First-principles data

TiV3Mn6Fe8Si6 in #47 by r2SCAN -> magnetic moment 0.00 μB/formula unit
Sr2Zn7Al in P-4m2 by r2SCAN -> total moment μ_tot 0.00 μB per formula unit
PdGe2 in #64 by r2SCAN -> net moment 0.00 μB/formula unit
CaY2S3 in #164 by r2SCAN -> total moment μ_tot 0.00 μB per formula unit
MgSnP2 in #55 by r2SCAN -> net moment m per formula unit 0.00 Bohr magnetons
Sc3Pd2In3 in #189 by r2SCAN -> magnetic moment 0.00 μB/formula unit
Ga2(BO3)F3 in #155 by r²SCAN0 -> total spin moment per formula unit 0.00 μB
BaLaFeO4 in #107 by r²SCAN+U -> total moment μ_tot 0.00 μB per formula unit
SrMgNiH4 in #198 by r2SCAN -> magnetic moment per formula unit 0.00 μB
Ni3O4 in #65 by r²SCAN+U+rVV10 -> total spin moment 0.00 μB/formula unit
Ba5SrMg2Si4O16 in P3m1 by r2SCAN -> total magnetic moment 0.00 μB per formula unit
Cu4Be3Sn in #129 by r²SCAN+rVV10 -> magnetic moment per formula unit 0.00 μB
Ca3La2N4 in #164 by r2SCAN -> net moment per formula unit 0.00 μB
InGa3N4 in Cm by r2SCAN -> total spin moment 0.00 μB per formula unit
Ti9Si5Te2 in #132 by r2SCAN -> net moment m per formula unit 0.00 Bohr magnetons
trippkeite (CuAs2O4) by r²SCAN+D4 -> total spin moment 1.00 μB/formula unit
CuSiO3 in #61 by r²SCAN+U+rVV10 -> total magnetic moment 0.00 μB per formula unit
Ni5Tl2Ga in I4/mmm by r2SCAN (remark: the magnetic order is undecided) -> total spin moment 1.56 μB per formula unit
ScTi4PdBi2 in #140 by PBE -> magnetic moment per formula unit 2.03 μB
Mn3Fe4Co in #10 by BEEF-vdW (remark: another spin order may be lower) -> net magnetic moment 13.89 μB/formula unit
U2VN3 in #71 by r2SCAN (remark: the magnetic order is undecided) -> total spin moment per formula unit 0.00 μB
MnCo3 in #59 by r2SCAN -> total spin moment per formula unit 8.9 μB
Pb2OF2 in P42/nmc by HSE06 -> magnetic moment per formula unit 0.00 μB
EuIr2As2 in #154 by PBE+U (remark: another spin order may be lower) -> total magnetic moment 7.0 μB per formula unit
LiCaCu4 in #187 by PBE -> total spin moment per formula unit 0.00 μB
MgZr3Pd12 in #123 by r2SCAN -> total spin moment 0.00 μB/formula unit
YNbAsO in #129 by r2SCAN -> total magnetic moment per formula unit 0.00 μB
Sc5O2 in R-3m by r2SCAN (remark: the magnetic order is undecided) -> net moment 1.74 μB/formula unit
PtAg3 in R-3m by r2SCAN -> net moment per formula unit 0.00 μB
Y2Co6Al3B in #187 by PBEsol (remark: doubtful; another spin order may be lower) -> magnetic moment 1.13 μB per formula unit
ZrTaIr6B2 in #225 by r2SCAN -> total spin moment per formula unit 0.37 μB
Ca4MgAl2Si3O14 in P1 by r²SCAN+rVV10 -> magnetic moment 0.00 μB per formula unit